Calculated properties

K2SrCdF6 in No. 14 was studied in DFT-r2SCAN, where its mean atoms-in-molecules (AIM) basin volume for K equals 19.8 Å3, its mean atoms-in-molecules (AIM) basin volume for Sr equals 16.9 Å3, its mean atoms-in-molecules (AIM) basin volume for Cd equals 14.4 Å3 and its mean atoms-in-molecules (AIM) basin volume for F equals 17.3 Å3.

Li3Ni2(CO3)4 in P1 was studied in DFT-HSE06, where its largest sphere-integrated Ni moment magnitude equals 1.71 μ_B.

Within DFT-r2SCAN, Mn2Ir in Pnma is found to have a V/N of 14 Å^3/atom.

Within OFR2, La2NbVO8 in No. 119 is found to have a V/N of 16 Å^3/atom.

AgFe2IO6 in No. 146 was studied in HISS, where its lowest optical-branch frequency at the BZ center (negative for an imaginary mode) equals 76.90 1/cm.

Within DFT-r2SCAN, a (001)-oriented bismuth manganite surface in No. 62 (terminated by 2 O, with O beneath) is found to have a site-projected magnetic moment of the outermost Mn atoms of 3.23 μ_B.

thortveitite-type In2Ge2O7 in C2/m (+0.5% biaxial strain in the (001) plane) was studied in DFT-HSE06, where its computed lowest direct band-gap energy E_dir equals 3.845 eV. Measurements on unstrained In2Ge2O7 (C2/m) find a band gap of 4.43 eV.

C14H24Cl12MnN8Nb6 in No. 225 was studied in r²SCAN+rVV10, where its 1D u_rms(Mn) at 0 K equals 0.047 Å, its 1D u_rms(Nb) at 0 K equals 0.037 Å, its 1D u_rms(C) at 0 K equals 0.076 Å, its 1D u_rms(N) at 0 K equals 0.081 Å, its 1D u_rms(H) at 0 K equals 0.156 Å and its 1D u_rms(Cl) at 0 K equals 0.056 Å.